Computed values

When VRh6Ga in P4/mmm is calculated with r2SCAN, the B0 is 255 GPa.
When a Ge substitutional on P (site 3 of 6) in triclinic Al2In5NP6 in P1, No. 1 (1 out of 12) is calculated with HSE06, the calculated largest gap near EF is 0.687 eV and the calculated energy gap between occupied and unoccupied states is 0.000 eV.